{"formula": "F7 Lu1 Zr1", "sg": "P21", "xc": "r2SCAN meta-GGA", "distance to the next valence band [eV]": 0.00}
{"formula": "MnGa4", "sg": "Im-3m", "case": "+1% biaxial strain in the (110) plane", "xc": "PBEsol+DMFT", "remark": "not the ground state", "largest lasting moment of a d shell in the paramagnet [μB]": 0.639, "largest instantaneous moment of a d shell [μB]": 1.985, "mass enhancement of the quasiparticles": 1.643}